Simulation summary

When CaNi2O6Ru (space group R3) is calculated with r2SCAN, the Curie-Weiss temperature θCW is -257 K.
When F6PdSrZn (space group P312) is calculated with r2SCAN, the Curie-Weiss temperature θCW is -1.0 K.
We ran r2SCAN+U+rVV10 on Cl6ScV (space group C2/c) and found that its Curie-Weiss temperature θCW is -0.52 K.
We ran r2SCAN+U on 2H-copper(I) ferrite (space group P6_3/mmc) and found that its Curie-Weiss temperature θCW is -52 K.
When C10H14MnN4O8 (space group P-1) is calculated with r2SCAN+rVV10, the Curie-Weiss temperature θCW is -0.60 K.
When C9H3Co2FO6 (space group C2/c) is calculated with r2SCAN+rVV10, the Curie-Weiss temperature θCW is -26 K.